Simulation summary

mawbyite (PbFe2As2O10H2), absolute temperature 300 K / r2SCAN+U / phonon frequency below which 50% of the heat is carried 55 cm⁻¹ / phonon frequency below which 90% of the heat is carried 259 cm⁻¹
Ag6PtPd5 (Immm) / r²SCAN / mean imaginary part of the interband dielectric function from 800 to 2500 nm 17
RuNiCaB2 (I-4m2) / r²SCAN / minimum Ni–B interatomic distance 2.04 angstrom / minimum Ru–B interatomic distance 2.04 angstrom / minimum Ca–B interatomic distance 3.09 angstrom
Nb2Y2GeSi (P4mm) / r²SCAN / K0 107 GPa
Cs5Sb2Br12 (C2/m), 121Sb Mössbauer spectrum / r2SCAN+rVV10 / antimony isomer shift referenced to InSb -7.27 mm/s / quadrupolar coupling constant at the Sb nucleus 0.55 mm/s / EFG Vzz (Sb) -1.25 ×10²¹ V/m² / asymmetry parameter of the electric field gradient at Sb 0.17
MgAgInSe3 (Cm) / MACE-MPA-0 (machine-learned potential) / minimum optical phonon frequency ω_min at the Γ point (imaginary modes negative) 33.37 cm⁻¹
AgYLaCa (P4mm) / r²SCAN / log-log slope of magnetic moment versus volume 0.50 / bulk modulus of elasticity 32.3 GPa
C7H8CuIN2O2 (P-1) / r2SCAN+rVV10 / energy above the hull (EAH) 199 meV atom⁻¹ / energy of cohesion 4.72 eV/atom / density 2.55 g/cc / SOC-corrected formation energy -0.267 eV/atom
CuRhZrSc (F-43m), +2.25% biaxial (001) strain at constant perpendicular cell length / r²SCAN / minimum optical phonon frequency ω_min at the Γ point (imaginary modes negative) 58.41 cm⁻¹
InAsS3 (Pnma), Fe_As defect / r2SCAN+rVV10 with HSE06 band edges / number of unpaired electrons in the +2 charge state 3 / number of unpaired electrons in the +1 charge state 4 / number of unpaired electrons in the 0 charge state 5 / number of unpaired electrons in the -1 charge state 4
AcLiSi (P63/mmc) / r²SCAN / mean atoms-in-molecules (AIM) basin volume for Li 3.8 Å³ / mean atoms-in-molecules (AIM) basin volume for Ac 29.3 Å³ / mean atoms-in-molecules (AIM) basin volume for Si 44.1 Å³
TiW(111) [Fd-3m] [bcc (111)] with a C(0001) [P63/mmc] overlayer / r2SCAN+rVV10 / work of separation 1.93 J/m2 / shortest film–substrate distance 2.18 angstrom / V_CPD 1.09 eV
CsMnICl2 (R-3m) / r2SCAN+U+rVV10 shifted to the HSE06 gap / static index of refraction (electronic only) 1.83 / ε_inf 3.36 / index of refraction at 589 nm 1.88 / Δn(λ → ∞) 0.004 / birefringence Δn at 589 nm 0.009 / Vd 25
BiTi2 (I4/mmm) / GGA-PBEsol / minimum optical phonon frequency ω_min at the Γ point (imaginary modes negative) 67.63 cm⁻¹
ZrPdCuAl (P-3m1) / r²SCAN / Pd quadrupolar coupling constant CQ (absolute value) 42.6 MHz / highest Pd NQR frequency 12.8 MHz / EFG Vzz (Cu) -0.86 ×10²¹ V/m² / asymmetry parameter of the electric field gradient at Cu 0.00 / Cu quadrupolar coupling constant CQ (absolute value) 4.57 MHz / highest Cu NQR frequency 2.28 MHz
Ta5CuBiAg5Cs12Te24 (F222) / r2SCAN+rVV10 / volume 40.0 Å³/atom
AlInZnZr (Pmmm), V_In^0 defect, 32-atom host supercell / r²SCAN / average outward relaxation of the first-neighbor shell around the defect -0.078 angstrom / maximum host-atom displacement 0.168 angstrom
Ba2ErSbO6 (Fm-3m) / r²SCAN / minimum Sb–O interatomic distance 1.99 angstrom / minimum Er–O interatomic distance 2.20 angstrom / minimum Ba–O interatomic distance 2.97 angstrom
CdZnPtPd3 (I4/mmm) / PET-OMat-S (machine-learned potential) / shear modulus (VRH average) 44.31 GPa / Young's modulus E in the Hill approximation 120.7 GPa / highest zone-center phonon frequency of the computed cell 194.3 cm⁻¹ / Poisson's ratio (Hill) 0.361 / polycrystalline longitudinal sound velocity 4.104 km/s / shear sound speed (polycrystalline) 1.912 km/s
AuSr2As (Fm-3m) / r²SCAN / minimum optical phonon frequency ω_min at the Γ point (imaginary modes negative) 63.87 cm⁻¹
NbAs2 (niobium diarsenide) (C2/m), +1.5% equibiaxial strain in (100) / N12 / strain energy 5.954 meV atom⁻¹ / average in-plane normal stress (+ tensile, − compressive) 3.990 GPa
Mo2KSbO8 (P-1) / r²SCAN / B/G ratio 1.50 / longitudinal sound velocity 3.55 km/s / shear sound velocity 2.11 km/s / average sound velocity 2.33 km/s / TD 278 K / κph,min 0.69 W/m-K
InMnYSe3 (Cmcm) / r2SCAN+rVV10 / energy above the hull (EAH) 64 meV atom⁻¹ / energy of cohesion 4.36 eV/atom / density 5.18 g/cc
KAgTeF6 (P3) / r2SCAN shifted to the HSE06 gap / direct-transition absorption onset at α = 1 × 10⁴ cm⁻¹ 5.41 eV / calculated absorption onset relative to the band gap 0.16 eV / direct-transition absorption onset at α = 10 × 10⁴ cm⁻¹ 6.26 eV / absorption coefficient at 589 nm from direct transitions 0.00 per μm / maximum theoretical PV efficiency for a 0.5-micrometer-thick absorber (direct absorption only) 0.0 %